Ba₆Pt₂AuBr₃ (C2/m, monoclinic)
functional: r²SCAN+rVV10
energy above hull: 2 meV/atom
cohesive energy: 4.24 eV/atom
states at Fermi level: 0.70 per eV per atom
unenhanced Sommerfeld coefficient: 19.8 mJ/(mol K²)
density: 6.33 g/cm³
formation energy with spin-orbit coupling: -1.390 eV/atom

FeRuAl₂ (P2/m, monoclinic)
functional: r2SCAN meta-GGA
energy above hull: 80 meV/atom
cohesive energy: 5.04 eV/atom
states at Fermi level: 0.35 per eV per atom
unenhanced Sommerfeld coefficient: 3.32 mJ/(mol K²)
density: 6.72 g/cm³

Pd₃Cu₂Ag₂ (C2/m, monoclinic)
functional: r2SCAN meta-GGA
energy above hull: 43 meV/atom
cohesive energy: 3.75 eV/atom
states at Fermi level: 0.25 per eV per atom
unenhanced Sommerfeld coefficient: 4.13 mJ/(mol K²)
density: 10.74 g/cm³

Ca5Ag2Au (I4/mcm)
functional: r2SCAN meta-GGA
energy above hull: 16 meV/atom
cohesive energy: 2.84 eV/atom
states at Fermi level: 0.64 per eV per atom
unenhanced Sommerfeld coefficient: 12.00 mJ/(mol K²)
density: 4.44 g/cm³
formation energy with spin-orbit coupling: -0.402 eV/atom